First-principles data

We ran DFT-r2SCAN on monoclinic ZnSnPb2S4 [Pm] and found that its unit cell volume (Z = 1) is 225.2 Å³.

When orthorhombic Al3Ni5 [Cmmm] is calculated with PET-OMat-S (machine-learned potential), the unit cell volume is 185.8 Å³, the number of formula units Z is 2 and the volume per atom is 11.61 Å³.